Computed values

rhenium(0001)/ML arsenene junction by r2SCAN+rVV10 => work per unit area to rigidly separate the interface 1.767 J m⁻², interlayer distance 2.415 Å, work function Φ of the contact 5.125 eV, vacuum-level shift ΔE$_{vac}$ upon sheet adsorption -0.723 eV
K2SnTaO6 in Fm-3m by MS2 => near-Fermi-level density of states (DOS, window half-width ≈ 0.2 eV) 0.503 states/eV per atom
K$_{4}$GeSe$_{4}$ in P-43n by r2SCAN+rVV10 => E$_{f}$ -1.2 eV per atom
ruthenium diarsenide (010) (Pnnm)/barium chloride (001) (Pnma) heterojunction by r2SCAN+rVV10 with HSE06 band edges => band offset VBM(film) − VBM(substrate) 2.09 eV, band offset CBM(film) − CBM(substrate) -3.16 eV
PdAg$_{2}$Bi in F-43m by r2SCAN => color coordinate L* 80, a* 1, CIE b* 2, CIELAB chroma 2
Sr$_{5}$Si$_{2}$Bi in I4/mcm by r2SCAN => bulk modulus B$_{0}$ 34 GPa
Ti$_{6}$MoIn$_{5}$ in C2/m by r2SCAN => EFG tensor eigenvalue V$_{zz}$ for Mo -5.00 ×10²¹ V/m², quadrupole asymmetry parameter for molybdenum 0.42, unsigned quadrupole coupling constant (QCC) of Mo 2.66 MHz, highest Mo NQR frequency 0.772 MHz
Ca$_{2}$ZnWO$_{6}$ in I4/m, with the lattice vectors of Sr$_{2}$ZnWO$_{6}$ by HSE06 => photon energy at which the absorption coefficient reaches 10 μm⁻¹ 4.782 eV, 589 nm reflectivity 13.19 %, refractive index n (λ = 589 nm) 2.140, optical extinction coefficient at a wavelength of 589 nm 0.000, refractive index n (λ = 193 nm) 1.890, optical extinction coefficient at a wavelength of 193 nm 1.274
olivine-type CaYGaO$_{4}$ by r2SCAN => √⟨u_a²⟩ of Ga at 298 K 0.072 Å, r.m.s. amplitude of vibration of gallium parallel to the b axis at 298 K 0.076 Å, square root of the c-axis mean-square displacement (MSD) of Ga at 298 K 0.060 Å, √⟨u_a²⟩ of O at 298 K 0.081 Å, r.m.s. amplitude of vibration of oxygen parallel to the b axis at 298 K 0.082 Å, square root of the c-axis mean-square displacement (MSD) of O at 298 K 0.076 Å
MgRhIr2 in Imm2 by PBEsol+SOC => a-axis resistivity at 300 K 8.0 uOhm cm, ρ$_{b}$(300 K) 22 uOhm cm, electrical resistivity along the c axis at 300 K 15 uOhm cm
Ca3V2O8 in R-3m by r2SCAN => energy above the convex hull 2 meV/atom, energy of cohesion 6.02 eV per atom, density ρ 3.51 g/cc [experiment: Ca3V2O8 (R3c): density 3.177 g/cm³ (X-ray density)]
Fe$_{2}$F$_{9}$ in R32, (0001) facet by r2SCAN+U (remark: may be polar) => surface energy per unit area 0.3 J m⁻²